Computed values

We ran DFT-r2SCAN on RuLiNa4O4 (C2) and found that its unit cell volume (20 atoms) is 266.7 Å³ and its volume per atom is 13.33 Å³. When zinc-blende GaP (F-43m) is calculated with DFT-r2SCAN, the unit cell volume (8 atoms) is 162.0 Å³ and the volume per atom is 20.25 Å³. When CsSe4S5 (P-1) is calculated with r²SCAN+rVV10, the unit cell volume is 607.6 Å³ and the number of atoms in the cell is 20. We ran SevenNet-l3i5 (machine-learned potential) on ZrWN2 (P-6m2) and found that its unit cell volume is 52.64 Å³, its number of formula units Z is 1 and its volume per atom is 13.16 Å³. When Mn2F5 (C2/m) is calculated with r²SCAN+U, the unit cell volume is 415.0 Å³ and the number of formula units Z is 4. When ZnCaF4 (Cmmm) is calculated with SevenNet-l3i5 (machine-learned potential), the unit cell volume is 170.5 Å³, the number of atoms in the cell is 12 and the volume per atom is 14.20 Å³. We ran SevenNet-0 (machine-learned potential) on YGeBi (Cmcm) and found that its unit cell volume is 316.1 Å³, its number of formula units Z is 4 and its volume per atom is 26.34 Å³. When SiBiPo3 (R-3) is calculated with r²SCAN+rVV10, the unit cell volume (hexagonal axes, Z = 6) is 1063 Å³.